Computed values

crystal	space group	case	method	remark	result
β-manganese pyrovanadate	-	-	r2SCAN+U	-	B0 100 GPa
Sr3GeO5	P4/ncc	C on O's site, site 16g at 0.08 0.66 0.4	HSE06	-	E(4+/2+) - E_VBM 1.92 eV; E_CBM - E(4+/2+) 2.70 eV; E(2+/+) - E_VBM 1.94 eV; E_CBM - E(2+/+) 2.68 eV; E(−/2−) - E_VBM 3.29 eV; E_CBM - E(−/2−) 1.33 eV
HfPtGa	P-62c	-	r2SCAN	-	volume 17.2 Å³/atom
sapphire (alumina)	-	germanium-germanium pair (Ge_Al–Ge_Al)	HSE06	some electrons of Ge_Al–Ge_Al(-4) may be the host's own; shallow levels aren't counted	lowest stable net charge -4 e
C28H20Br2HgN8O2	P-1	-	r2SCAN+rVV10	-	energy above hull (E_hull) 231 meV/atom; cohesive energy 5.16 eV per atom; mass per unit volume 2.24 g/cm3; formation energy per atom including spin-orbit coupling -0.071 eV per atom
ReCO4N3H6	P-1	-	r2SCAN+rVV10 shifted to the HSE06 gap	-	refractive index in the long-wavelength limit 1.80; ε∞ 3.23; n at 589 nm 1.83; long-wavelength Δn 0.119; birefringence at 589 nm 0.125; Abbe number (νd) 33
C15H14O4S	P-1	-	r2SCAN+rVV10	-	principal EFG component Vzz at the S site -1.53 ×10²¹ V/m²; EFG asymmetry parameter η at the S site 0.16; magnitude of the S quadrupole coupling constant 2.56 MHz; highest S NQR frequency 1.29 MHz
KAl(BH4)4	Fddd	hole-type charge carriers	r2SCAN+SOC	-	max. power factor/τ (T = 300 K) 10 ×10¹⁰ W/(m K² s); max. power factor/τ (T = 600 K) 15 ×10¹⁰ W/(m K² s); max. power factor/τ (T = 900 K) 17 ×10¹⁰ W/(m K² s)